Computed values

ruarsite (RuAsS), n-type conduction by r2SCAN with spin–orbit coupling (remark: The undoped crystal's own electrons and holes change the coefficient by 10 μV/K or more up to 10¹⁹ per cm³ at 900 K, and the second set's often at heavier doping and lower temperature too. Those values hang on the gap, and on giving electrons and holes the same relaxation time. r2SCAN usually makes a gap too narrow. HSE06 gives these bands a gap of 1.51 eV) => (PF/τ)_max (300 K, abs(S) ≥ 100 μV/K) 8.2 ×10¹⁰ W/(m K² s)
MgAl2Si6O16 (P1), holes by r2SCAN with spin–orbit coupling (remark: The holes are so heavy that they may hop rather than move in bands, which the calculation assumes) => maximum power factor per unit relaxation time (PF/τ) at room temperature 2.6 ×10¹⁰ W/(m K² s), maximum power factor per unit relaxation time (PF/τ) at 600 K 2.6 ×10¹⁰ W/(m K² s), maximum power factor per unit relaxation time (PF/τ) at 900 K 2.9 ×10¹⁰ W/(m K² s)
Sb4Te3Se3 (Cm), holes by r2SCAN with spin–orbit coupling (remark: The undoped crystal's own electrons and holes change the coefficient by 10 μV/K or more up to 10¹⁸ per cm³ at 300 K, up to 10¹⁹ at 600 K and up to 10²⁰ at 900 K, and the second set's often at heavier doping and lower temperature too. Those values hang on the gap, and on giving electrons and holes the same relaxation time. r2SCAN usually makes a gap too narrow. HSE06 gives these bands a gap of 0.06 eV) => (PF/τ)_max (300 K, abs(S) ≥ 100 μV/K) 19 ×10¹⁰ W/(m K² s)
Ba3W2O9 (R-3m), holes by HSE06 with spin–orbit coupling => maximum power factor per unit relaxation time (PF/τ) at room temperature 22 ×10¹⁰ W/(m K² s), maximum power factor per unit relaxation time (PF/τ) at 600 K 32 ×10¹⁰ W/(m K² s), maximum power factor per unit relaxation time (PF/τ) at 900 K 36 ×10¹⁰ W/(m K² s)